an amorphous SiO₂–HfO₂ dielectric stack incorporating a layer of Y–Zr–O with cation fractions of 75% Y and 25% Zr was studied in DFT (r2SCAN) (remark: a learned potential made the glass), where its ΔVt equals -0.306 V, its thickness gain equals 2.59 Å and its formation energy per cation from the crystalline oxide equals 0.037 eV. Within DFT (r2SCAN), a-SiO₂/largely crystalline HfO₂ with a layer of (Ca,Sc)Ox, Ca:Sc = 75:25 (remark: a learned potential made the glass) is found to have a ΔVt of -0.640 V, a thickness gain of 2.068 Å and a formation energy per cation from the crystalline oxide of -0.430 eV.